Computed values

Task: estimate the r2SCAN shifted to the HSE06 gap result for Pb2FePaO8 (Cmmm).
Answer: refractive index at 589 nm (along a) 2.32, refractive index at 589 nm (along b) 2.53 and refractive index at 589 nm (along c) 2.47

Task: estimate the r²SCAN result for MgNi3In2 (P6/mmm).
Answer: bulk modulus 108 GPa

Q: What does r2SCAN+rVV10 give for Ta2IrS6 (No. 12)?
A: The shear modulus is 27.4 GPa, the Young's modulus is 68.7 GPa, the Poisson ratio is 0.25, the density is 7.02 g/cm³, the hydrostatic bulk modulus is 36.0 GPa and the universal anisotropy index is 6.1.

Task: estimate the r²SCAN result for ordered Ga0.5Al0.5F3 (No. 74).
Answer: electronic permittivity by r2SCAN 1.77

Task: estimate the r2SCAN with HSE06 band edges result for B replacing C (BC) in Mg2C (No. 225) (at the defect's most favorable μ limit).
Answer: formation energy with Fermi level in mid gap 1.82 eV

Task: estimate the r2SCAN+DMFT at 600 K with a fixed double counting result for CsCl-type TiFe (double counting: fixed, bands: r2scan, kelvin: 600).
Answer: magnetic ions' share of the states at the poorer edge of the gap by DMFT, taken as 0 if there is no gap or a wide band sets it 0.00 %

Q: What does HSE06 give for Ba replacing Cs (BaCs) in anti-CdCl2-type Cs2O?
A: The transition level above valence band (+1/0) is 2.08 eV and the transition level below conduction band (+1/0) is 0.18 eV.

Task: estimate the HSE06 result for NaPt(SO4)2 (C2/m).
Answer: computed band gap 2.72 eV

Q: What does PBEsol give for LaTlSeTe (11-20) (No. 160) (4.5 Å thick film)?
A: The surface ionization energy is 4.83 eV.

Task: estimate the MACE-MPA-0 (machine-learned potential) result for Sc4SbTe3 (No. 47).
Answer: volume 25.7 Å³ per atom

Q: What does HSE06 give for Gd3UO7 (No. 2)?
A: The computed band gap is 3.48 eV.

Q: What does optPBE-vdW give for Sr2Sc2InGa (No. 74)?
A: The formation energy is -0.37 eV per atom.

Q: What does HSE06 give for Sc4O4S3 (No. 38)?
A: The electronic permittivity is 6.30, the refractive index is 2.51, the birefringence is 0.640, the reflectance below the gap is 0.185 and the electronic polarisability is 23.7 Å³ per formula unit.

Task: estimate the r2SCAN+rVV10 with HSE06 band edges result for CrGeTe3(0001) [R-3]/Cs2PtCl6(111) [Fm-3m].
Answer: valence offset (film less substrate) 2.28 eV

Q: What does r²SCAN give for Rh7B3 (No. 186)?
A: The absorption of a small sphere in water (400 to 700 nm) is 15 μm²/μm³ and the absorption of a small sphere in water (700 to 1350 nm) is 3.3 μm²/μm³.

Task: estimate the r²SCAN result for ordered Sn0.75Ge0.25S2 (No. 5).
Answer: mean electronic relative permittivity 5.101 and long-wavelength refractive index (mean over directions) 2.259

Task: estimate the PBEsol result for V substituting for Sn in BaLa2SnO6 (P21/c) (1 in 4).
Answer: substitution energy -1.59 eV

Task: estimate the AK13 result for YGaF6 (Fm-3m).
Answer: electron effective mass 0.72 electron masses

Task: estimate the PBEsol result for SrPtCu4 (No. 187).
Answer: lowest optical phonon at the zone centre (negative if imaginary) 78.08 cm⁻¹, resistivity from phonons at 300 K (in the basal plane) 9.829 μΩ cm, resistivity from phonons at 300 K (along c) 8.660 μΩ cm, electron-phonon coupling constant λ 0.150 and electrons' mean free path at 300 K 20.94 nm

Q: What does r²SCAN give for MoRhP (210) (No. 62)?
A: The surface energy is 1.92 J/m².

Q: What does r2SCAN with spin–orbit coupling give for holes in CuBS2 (I-42d)?
A: The Seebeck coefficient at 900 K (doping 1e+18 per cm³) is 789 μV/K, the Seebeck coefficient at 900 K (doping 1e+19 per cm³) is 591 μV/K, the Seebeck coefficient at 900 K (doping 1e+20 per cm³) is 395 μV/K and the Seebeck coefficient at 900 K (doping 1e+21 per cm³) is 211 μV/K.

Task: estimate the r2SCAN+rVV10 result for Rb2Au2UTe4 (No. 12).
Answer: formation energy -0.85 eV per atom

Q: What does r2SCAN+U shifted to the HSE06 gap give for FeW(PO4)2 (No. 11)?
A: The refractive index at 589 nm (at 36° from a) is 1.84, the refractive index at 589 nm (at 39° from c) is 1.87 and the refractive index at 589 nm (along b) is 1.88.

Q: What does r2SCAN+rVV10 with HSE06 band edges give for La2O2Se(0001) [P-3m1]/RbSmO2(0001) [R-3m] (remark: 4f levels left out)?
A: The valence offset (film less substrate) is -1.96 eV and the conduction offset (film less substrate) is -3.58 eV.